Computed values

We ran r2SCAN on C11b molybdenum digermanide and found that its cell volume is 90.24 Å³ and its number of atoms in the cell is 6.
We ran r²SCAN+rVV10 on CsAg₂Te₃ (cesium silver telluride) (space group P2₁/m) and found that its cell volume (Z = 2) is 404.2 Å³ and its volume per atom is 33.68 Å³.
We ran r2SCAN on HfTiAl2 (space group P4/mmm) and found that its cell volume (4 atoms) is 69.44 Å³.
When GeSe₅Sn₄ (space group R-3m) is calculated with PBEsol, the cell volume (hexagonal axes) is 759.0 Å³, the number of formula units Z is 3 and the volume per atom is 25.30 Å³.
When Li2TaSbO6 (space group R-3) is calculated with PBE, the cell volume (hexagonal axes, 30 atoms) is 324.0 Å³.
We ran r²SCAN+rVV10 on AgF₈GeH₂ (space group P-1) and found that its cell volume (12 atoms) is 137.6 Å³.
When intermetallic Mg₂VRh₄Al (space group Fd-3m) is calculated with r2SCAN, the cell volume is 1772 Å³, the number of formula units Z is 16 and the volume per atom is 13.84 Å³.
When SiAl7 (space group P4/mmm) is calculated with PET-OMAD-S (machine-learned potential), the cell volume (Z = 1) is 126.6 Å³.
We ran r2SCAN on Sc₂Fe₃Ge (scandium iron germanide) (space group P6₃/mmc) and found that its cell volume is 179.4 Å³ and its number of atoms in the cell is 12.
We ran PBEsol on Pt2AuSn6 (space group P-31m) and found that its cell volume (Z = 1) is 220.7 Å³.
When Ga4Al2P3SbAs2 (space group Cm) is calculated with MACE-MPA-0 (machine-learned potential), the cell volume is 555.9 Å³ and the number of formula units Z is 2.
When FeHf₂ZrN₅ (iron hafnium zirconium nitride) (space group P1) is calculated with r2SCAN, the cell volume (36 atoms) is 439.6 Å³.
We ran r²SCAN+rVV10 on CsGaCl4 (space group Pnma) and found that its cell volume is 752.9 Å³ and its number of formula units Z is 4.
When L12 Fe₃Pd is calculated with LDA, the cell volume (Z = 1) is 47.40 Å³.
When FGaO (space group Pmn2₁) is calculated with HSE06, the cell volume is 63.24 Å³ and the number of formula units Z is 2.
When intermetallic LiCu₃ (space group Pm-3m) is calculated with SevenNet-l3i5 (machine-learned potential), the cell volume is 47.51 Å³ and the number of formula units Z is 1.
When BaAs2P (space group C2/m) is calculated with HSE06, the cell volume is 431.6 Å³ and the number of atoms in the cell is 16.
When wurtzite CdSe (space group P63mc) is calculated with PBE, the cell volume (4 atoms) is 119.5 Å³.
When intermetallic RuFe (space group Cmmm) is calculated with PBEsol, the cell volume (Z = 2) is 50.34 Å³.
When Cl₂H₂O₂PbSr (space group Cm) is calculated with HSE06, the cell volume is 292.4 Å³ and the number of formula units Z is 2.
When Y₂Zr₄Al₃C₃ (yttrium zirconium aluminum carbide) (space group C2/c) is calculated with r2SCAN, the cell volume (Z = 4) is 874.1 Å³.
When Cd₄S₃Te (space group P3m1) is calculated with r2SCAN, the cell volume is 221.6 Å³ and the number of formula units Z is 1.
When tantalum diantimonide (space group C2/m) is calculated with r²SCAN+rVV10, the cell volume (12 atoms) is 269.6 Å³.
When BeFe2Si (space group P4/mmm) is calculated with LDA, the cell volume is 37.07 Å³ and the number of formula units Z is 1.
We ran PBEsol on NaCl-type indium(II) selenide and found that its cell volume (8 atoms) is 196.7 Å³.
We ran PBE on NaCuSe (space group P4/nmm) and found that its cell volume (6 atoms) is 115.9 Å³ and its volume per atom is 19.32 Å³.
When CdZnTe₂ (cadmium zinc telluride) (space group P3m1) is calculated with RPBE, the cell volume is 137.4 Å³, the number of formula units Z is 1 and the volume per atom is 34.34 Å³.
When Cl₂FGaO₃S (space group P-1) is calculated with r²SCAN+rVV10, the cell volume (16 atoms) is 309.3 Å³.
We ran PBEsol on ordered Hg₀.₅Cd₀.₅Se (space group P3m1) and found that its cell volume (4 atoms) is 114.0 Å³ and its volume per atom is 28.51 Å³.
We ran rSCAN on YC₆ (yttrium carbide) (space group Pm-3m) and found that its cell volume is 65.15 Å³ and its number of formula units Z is 1.
We ran r²SCAN+rVV10 on alpha-dilanthanum trisulfide and found that its cell volume (Z = 4) is 499.0 Å³ and its volume per atom is 24.95 Å³.
When intermetallic Ti₂Mo₃Al₅ (space group C2/m) is calculated with r2SCAN, the cell volume (80 atoms) is 1227 Å³.